First-principles data

- MnCa₃O₄ [C2/m, monoclinic]: HSE06 with independent particles, at long wavelengths long-wave birefringence by independent particles on HSE06's bands 0.007, long-wave refractive index by independent particles on HSE06's bands 1.84